First-principles data

- NiSnF6 [R-3]: r2SCAN+U static bulk modulus 26 GPa, bulk modulus at 0 K 23 GPa, bulk modulus at 300 K 20 GPa, heat capacity at constant pressure at 300 K 167.2 J/(mol K), specific heat at 300 K 0.575 J/(g K)
- TiTaMn4 [F-43m], double counting: fixed, bands: pbesol, kelvin: 600: PBEsol+DMFT at 600 K with a fixed double counting magnetic ions' share of the states at the poorer edge of the gap by DMFT, taken as 0 if there is no gap or a wide band sets it 0.00 %, electronic heat capacity coefficient by DMFT 53.4 mJ/(mol K²)
- Sr3Zn2P4 [C2/m]: r2SCAN meta-GGA energy above hull 2 meV/atom, cohesive energy 3.45 eV/atom, states at Fermi level 0.05 per eV per atom, unenhanced Sommerfeld coefficient 1.08 mJ/(mol K²), density 4.17 g/cm³
- PdAu4Al [Amm2]: r2SCAN meta-GGA energy above hull 61 meV/atom, cohesive energy 3.81 eV/atom, states at Fermi level 0.35 per eV per atom, unenhanced Sommerfeld coefficient 4.98 mJ/(mol K²), density 15.46 g/cm³, formation energy with spin-orbit coupling -0.262 eV/atom
- 6H-CdI2 [P-3m1]: r2SCAN+rVV10 isochoric heat capacity (50 K) 48.6 J/(mol K), isochoric heat capacity (100 K) 66.3 J/(mol K), isochoric heat capacity (200 K) 72.6 J/(mol K), isochoric heat capacity (298 K) 73.8 J/(mol K), isochoric heat capacity (600 K) 74.7 J/(mol K), isochoric heat capacity (1000 K) 74.7 J/(mol K) [lab value: CdI2 (phase not stated): heat capacity = 80 J/(mol K) (single crystal, 298 K)]
- beta-HfB2O5: r2SCAN, harmonic, at constant volume harmonic heat capacity at 298 K by r2SCAN 108.8 J/(mol K)
- Sc2Mg2Pt3 [R-3m]: r2SCAN meta-GGA energy above hull 2 meV/atom, cohesive energy 5.14 eV/atom, states at Fermi level 0.53 per eV per atom, unenhanced Sommerfeld coefficient 8.68 mJ/(mol K²), density 9.28 g/cm³, formation energy with spin-orbit coupling -1.049 eV/atom
- PtNiGe [P4/nmm]: PBEsol+DMFT electronic heat capacity coefficient γ 0.936 mJ/(mol K²)
- Ti2W3C2N3 [P3m1]: PBEsol+DMFT electronic heat capacity coefficient γ 15.09 mJ/(mol K²)
- bulk Pt13In9: r2SCAN meta-GGA volume change on forming from the elements -10.60 %, heat of formation -1120.9 kJ/mol, energy above competing phases 117.3 kJ/mol, Young's modulus 126.200 GPa, bulk modulus 167.5 GPa, shear modulus 45.9 GPa
- Al3BN2P2 [P-4m2]: DFT (PBEsol) lowest optical phonon at the zone centre (negative if imaginary) 159.2 cm⁻¹, mean linear thermal expansion coefficient at 300 K 3.519 10⁻⁶/K, mean Grüneisen parameter at 300 K 0.717, heat capacity at constant pressure at 300 K 137.84 J/(mol K), entropy at 298.15 K 107.28 J/(mol K)
- MoCo3Ni4 [I4/mmm]: r2SCAN meta-GGA energy above hull 90 meV/atom, cohesive energy 4.75 eV/atom, states at Fermi level 0.74 per eV per atom, unenhanced Sommerfeld coefficient 13.84 mJ/(mol K²), density 9.43 g/cm³
- ZrCuInGa [Pmmm]: r2SCAN meta-GGA energy above hull 61 meV/atom, cohesive energy 4.07 eV/atom, states at Fermi level 0.30 per eV per atom, unenhanced Sommerfeld coefficient 2.84 mJ/(mol K²), density 7.97 g/cm³
- non-crystalline Ni0.68Ta0.05Si0.27: r2SCAN meta-GGA (remark: a learned potential made the glass) states at Fermi level 0.56 per eV per atom, bare Sommerfeld coefficient 1.6 ×10⁻⁴ k_B/K per atom
- Mg2PdIn8 [P4/mmm]: r2SCAN meta-GGA energy above hull 41 meV/atom, cohesive energy 2.59 eV/atom, states at Fermi level 0.38 per eV per atom, unenhanced Sommerfeld coefficient 9.8 mJ/(mol K²), density 6.90 g/cm³
- MnFe4Ga [P-1]: r2SCAN meta-GGA energy above hull 50 meV/atom, cohesive energy 4.17 eV/atom, states at Fermi level 0.57 per eV per atom, unenhanced Sommerfeld coefficient 8.10 mJ/(mol K²), density 7.70 g/cm³
- YScB4 [P6/mmm]: r2SCAN meta-GGA energy above hull 14 meV/atom, cohesive energy 6.24 eV/atom, states at Fermi level 0.29 per eV per atom, unenhanced Sommerfeld coefficient 4.08 mJ/(mol K²), density 4.43 g/cm³
- CuAlTiS4 [Imma]: r2SCAN meta-GGA energy above hull 10 meV/atom, cohesive energy 4.61 eV/atom, states at Fermi level 0.04 per eV per atom, unenhanced Sommerfeld coefficient 0.56 mJ/(mol K²), density 3.58 g/cm³
- MgRhF6 [R-3]: r2SCAN meta-GGA isochoric heat capacity (50 K) 25.6 J/(mol K), isochoric heat capacity (100 K) 72.0 J/(mol K), isochoric heat capacity (200 K) 133.6 J/(mol K), isochoric heat capacity (298 K) 161.6 J/(mol K), isochoric heat capacity (600 K) 188.8 J/(mol K), isochoric heat capacity (1000 K) 195.2 J/(mol K)
- Ca2RuO5 [C2]: PET-OMat, harmonic, at constant volume, on a structure that the potential relaxed and DFT didn't harmonic heat capacity at 298 K by a learned potential 162.4 J/(mol K)
- SrAg3Au [Cmcm]: r2SCAN meta-GGA energy above hull 61 meV/atom, cohesive energy 3.05 eV/atom, states at Fermi level 0.40 per eV per atom, unenhanced Sommerfeld coefficient 4.70 mJ/(mol K²), density 8.84 g/cm³, formation energy with spin-orbit coupling -0.285 eV/atom
- Y3Cu4Al2 [C2/m]: r2SCAN meta-GGA energy above hull 38 meV/atom, cohesive energy 4.27 eV/atom, states at Fermi level 0.64 per eV per atom, unenhanced Sommerfeld coefficient 13.50 mJ/(mol K²), density 5.57 g/cm³
- Li2TaNbO6 [R3]: DFT (PBEsol) mean linear thermal expansion coefficient at 300 K 11.37 10⁻⁶/K, mean Grüneisen parameter at 300 K 1.394, heat capacity at constant pressure at 300 K 193.0 J/(mol K), entropy at 298.15 K 179.1 J/(mol K)
- Al3Ga3P4As2 [P3m1]: PET-OMAD-S (machine-learned potential) lowest optical phonon at the zone centre (negative if imaginary) 43.19 cm⁻¹, mean linear thermal expansion coefficient at 300 K 2.803 10⁻⁶/K, mean Grüneisen parameter at 300 K 0.371, heat capacity at constant pressure at 300 K 262.1 J/(mol K), entropy at 298.15 K 335.5 J/(mol K)
- ZrZnGa2 [P4/mmm]: r2SCAN meta-GGA energy above hull 0.0 meV/atom, cohesive energy 3.74 eV/atom, states at Fermi level 0.22 per eV per atom, unenhanced Sommerfeld coefficient 2.12 mJ/(mol K²), density 7.44 g/cm³
- Zn3BeTe4 [P-43m]: r2SCAN+rVV10 volume at 300 K 26.88 Å³/atom, density at 300 K 5.53 g/cm³, static bulk modulus 54 GPa, bulk modulus at 0 K 54 GPa, bulk modulus at 300 K 53 GPa, heat capacity at constant pressure at 300 K 188.0 J/(mol K)
- Cs2Ag2TiS4 [P42/mcm]: r2SCAN+rVV10 vibrational entropy (50 K) 67.5 J/(mol K), vibrational entropy (100 K) 150.3 J/(mol K), vibrational entropy (200 K) 270.0 J/(mol K), vibrational entropy (298 K) 350.1 J/(mol K), vibrational entropy (600 K) 500.4 J/(mol K), vibrational entropy (1000 K) 613.8 J/(mol K)
- Ti3SnO8 [P2]: harmonic phonons in HSE06 (as a correction to r2SCAN's) vibrational entropy at 298 K by HSE06 190 J/(mol K), harmonic heat capacity at 298 K by HSE06 218 J/(mol K), ratio of the lowest phonon gap's upper edge to its lower (1 if there is no gap) by HSE06 1, highest phonon at Γ without the LO shift by HSE06 821 cm⁻¹, most imaginary phonon (negative, or 0 if there is none) by HSE06 0 cm⁻¹, lowest optical phonon at Γ (negative if imaginary) by HSE06 130 cm⁻¹
- Sr2Pd6GaSn [C2/m]: r2SCAN meta-GGA energy above hull 79 meV/atom, cohesive energy 4.05 eV/atom, states at Fermi level 0.33 per eV per atom, unenhanced Sommerfeld coefficient 7.8 mJ/(mol K²), density 7.64 g/cm³, formation energy with spin-orbit coupling -0.617 eV/atom
- Fe7PtN2 [Fm-3m]: r2SCAN meta-GGA energy above hull 11 meV/atom, cohesive energy 4.94 eV/atom, states at Fermi level 0.38 per eV per atom, unenhanced Sommerfeld coefficient 8.9 mJ/(mol K²), density 9.14 g/cm³, formation energy with spin-orbit coupling -0.139 eV/atom
- Co2NiP [I-4]: r2SCAN meta-GGA energy above hull 76 meV/atom, cohesive energy 4.68 eV/atom, states at Fermi level 0.46 per eV per atom, unenhanced Sommerfeld coefficient 4.32 mJ/(mol K²), density 8.08 g/cm³
- Mg3NiPd2Ga3 [P-62m]: r2SCAN meta-GGA energy above hull 38 meV/atom, cohesive energy 3.44 eV/atom, states at Fermi level 0.33 per eV per atom, unenhanced Sommerfeld coefficient 7.02 mJ/(mol K²), density 6.53 g/cm³